First-principles data

At the PBE level, Fe$_{4}$HgBi$_{12}$ (space group Im$\bar{3}$) shows a largest site-resolved magnetic moment of 1.69 Bohr magnetons, a magnetization of 0.00 T, a magnitude of the spin polarisation of the Fermi-level density of states of 0.0 % and a magnetic energy difference ΔE = E$_{other}$ − E$_{FM}$ (lowest-energy other order) of -16 meV per magnetic atom.
According to r²SCAN, Eu$_{2}$H$_{2}$S (space group P$\bar{3}$m1) has a largest site-resolved magnetic moment of 6.58 Bohr magnetons, a magnetization of 1.72 T, a magnitude of the spin polarisation of the Fermi-level density of states of 100 % and a magnetic energy difference ΔE = E$_{other}$ − E$_{FM}$ (lowest-energy other order) of 26 meV per magnetic atom.